DFT results

* YV2Al20 (100) in Fd-3m, terminated by Y (out of YAl4) over 4 Al: DFT (r2SCAN) work function 3.78 eV
* Ni2AgCu5 (110) in Pmm2, 6.2 Å thick film: DFT (r2SCAN) work function 4.82 eV
* Sc3ZrCu4 (100) in P4/mmm, terminated by 4 Cu over Sc3Zr: DFT (r2SCAN) work function 4.28 eV
* In4Sb3As in P-43m, (111) surface, ending in half a plane of In over Sb3As: r2SCAN+rVV10 work function 4.81 eV
* ScNi4Si in Cccm, (021) surface, no spin: DFT (r2SCAN) work function 4.22 eV
* TiIrGe in Pnma, (100) surface, ending in Ti over Ir: DFT (r2SCAN) work function 3.56 eV
* Mn2P (101) in Pnma: DFT (r2SCAN) work function 4.09 eV
* IrRhCoNi (11-20) in R3m, 5.3 Å thick film: DFT-PBEsol work function 4.88 eV